AgInSe2 [R3m] / PBEsol / unit cell volume (hexagonal axes, Z = 3) 329.4 Å³